Computed values

CaLa₂ScBi₄ [P2/m]; r2SCAN+rVV10; energy of formation: -1.03 eV per atom
Ag₁.₂₆₇Cu₀.₇₃₃ZnSnS₄ [I4̄2m], statistically disordered mixed crystal; DFT-r2SCAN; energy of formation: -0.50 eV per atom
TlTeF₅ [Pnma]; r2SCAN+rVV10; energy of formation: -2.25 eV per atom
HfTaSi [Ima2]; TM (remark: doubtful: it includes the strain energy of another functional's geometry); energy of formation: -0.77 eV per atom
In₄GeSb₂S [I4̄2m]; DFT-HSE06; energy of formation: -0.23 eV per atom
CaIrAuGa₂ [P4/nmm]; DFT-r2SCAN; energy of formation: -0.63 eV per atom
Rb2NbSeBr3Cl2 [Fmm2]; r2SCAN+D3(BJ)-ATM; energy of formation: -1.70 eV per atom
Ho₂FeGa₈ [P4/mmm]; DFT-r2SCAN; energy of formation: -0.45 eV per atom